Calculated properties

With LAK, we obtain for NaBeP (P6<sub>3</sub>/mmc) a magnetic moment of 0.00 μB per formula unit.

With PBE, we obtain for MgFeTi<sub>2</sub>O<sub>6</sub> (R3) a magnetic moment of 4.0 μB per formula unit.

With r2SCAN, we obtain for BaPd<sub>3</sub>As<sub>4</sub> (P6/mmm) a magnetic moment of 0.00 μB per formula unit.

Calculations on wurtzite ZnTe (P63mc) with HSE06 yield a magnetic moment of 0.00 μB per formula unit.